At the r2SCAN level, LiTiVSe4 in Cm shows a calculated bandgap energy of 0.00 eV. At the PBEsol+DMFT level, ZrNbN2 in P4/mmm (+3.38% shear strain between [110] and [001]) shows a largest paramagnetic-state d-shell local moment at long times of 0.114 Bohr magnetons, a largest unscreened (instantaneous) d-shell local moment of 1.607 Bohr magnetons and a quasiparticle mass renormalization of 1.105. According to r2SCAN, VRuRh in P6_3/mmc (remark: metallic, and in good metals electrons carry most of the heat) has a ratio of bulk modulus to shear modulus of 2.46, a speed of longitudinal sound waves of 6.39 km s⁻¹, a transverse wave speed cT of 3.28 km s⁻¹, a mean sound velocity vm of 3.68 km s⁻¹, a Debye temperature of 460 K and a glass limit of κ_lat of 1.3 W/(m K). According to HSE06, Ca4N2ClI in R-3m ((11-20) in-plane biaxial strain of -2.4%) has a calculated bandgap energy of 3.20 eV. According to r2SCAN, Ca2Pt4AlGe3 in P-4m2 has a closest Pt–Ge contact distance of 2.45 Å, a closest Pt–Al contact distance of 2.53 Å and a closest Ca–Ge contact distance of 3.20 Å. According to r2SCAN, ZnSiAsP in Cc has an effective LO phonon energy ħω_LO of 44 meV. At the r2SCAN level, KAcTe2 in P63/mmc shows a minimum optical phonon frequency ω_min at the Γ point (imaginary modes negative) of 21.44 cm-1, a direction-averaged optical dielectric constant of 5.140, a n∞ (orientational average) of 2.267 and an extraordinary minus ordinary refractive index of -0.247. According to r2SCAN+U, FeRhF6 in R-3 has a closest Fe–F contact distance of 1.94 Å and a closest Rh–F contact distance of 1.98 Å. At the r2SCAN level, AuZn2AlTe4 in I-42m (on the lattice of AgZn2AlTe4) shows a minimum optical phonon frequency ω_min at the Γ point (imaginary modes negative) of 33.58 cm-1. At the r2SCAN level, Sr2Ag5Zn2 in P4/mmm shows a ρλ product along the least favorable axis of 17.3 ×10⁻¹⁶ Ω m². At the r2SCAN level, Sc3NiPd2Ga3 in P-62m shows an electronic DOS at the Fermi energy of 0.87 per eV per atom. At the the study of adsorption in HSE06 (starting from r2SCAN's structures) level, the (110) surface of B20 RuGe in P213 shows an O adsorption energy (HSE06) of 0.14 eV, a S adsorption energy (HSE06) of -2.09 eV and a ΔΔE_ads(O − S) from HSE06 hybrid DFT of 2.23 eV.